Simulation summary

We ran HSE on LiTiIrSi (space group F-43m) and found that its theoretical lowest direct bandgap is 2.42 eV.
When K2NaAlP2 (space group Ibam) is calculated with r2SCAN+rVV10 and r2SCAN, the Fröhlich electron-phonon coupling parameter for holes is 3.35, the stabilisation energy of the hole polaron is 109 meV and the effective longitudinal optical phonon frequency is 32 meV.
When Ta2MoCoIr2Si3 (space group Amm2) is calculated with GGA-PBEsol, the density of states N(E) averaged over approximately E_F ± 0.2 eV is 0.817 states/eV per atom.
When ZnAlBS4 (space group I-4) is calculated with r²SCAN, the m_e* in the ab plane is 0.52 mₑ and the conduction-band effective mass along c is 0.51 mₑ.
We ran r²SCAN on YAg5Zn2 (space group Immm) and found that its plasma energy is 5.43 eV, its rms electron group velocity at E_F is 7.51 ×10⁵ m/s, its λ × ρ_0 is 13.5 ×10⁻¹⁶ Ω m², its lowest free-carrier plasma energy is 5.07 eV, its ħω_p (max) is 5.83 eV and its ρλ product along the best axis is 12.5 ×10⁻¹⁶ Ω m².
When K6OBr2Cl2 (space group C2/m) is calculated with HSE, the theoretical electronic band gap is 2.81 eV.
We ran r²SCAN on Nb4Al (space group Fmmm) and found that its ε″ (interband, 3 eV) is 17 and its ε″ (interband, 5 eV) is 15.
We ran r²SCAN on the random-alloy phase of La0.25Bi0.75VO4 (space group I41/amd) and found that its cell volume per atom is 14.6 Å3/atom.
We ran r²SCAN on Sc3Al (space group Immm) and found that its principal component of the electric field gradient at the aluminum site is 0.53 ×10²¹ V/m², its quadrupole asymmetry parameter for aluminum is 0.28, its absolute value of the nuclear quadrupole coupling constant of aluminum is 1.87 MHz and its maximum aluminum nuclear quadrupole resonance (NQR) frequency is 0.554 MHz.
We ran r²SCAN on Zr2Au3Al (space group Fmmm) and found that its ε″ (interband, 3 eV) is 11 and its ε″ (interband, 5 eV) is 9.4.
We ran r2SCAN+U on Sr2Pb2SmCu3O8 (space group P4/mmm) and found that its average Sr Bader charge is 1.62 e, its average Pb Bader charge is 1.17 e, its average Sm Bader charge is 2.18 e, its average Cu Bader charge is 0.90 e and its average O Bader charge is -1.31 e.
When RbHoTe2 (space group R-3m) is calculated with r2SCAN+rVV10 shifted to the HSE06 gap (remark: 4f levels left out), the theoretical onset–gap separation (E_onset − E_gap) is 1.01 eV, the direct-transition absorption onset at α = 10 × 10⁴ cm⁻¹ is 3.03 eV, the α_dir(589 nm) is 0.00 per μm and the photovoltaic efficiency limit of a 0.5 μm film from direct optical transitions is 3.0 %.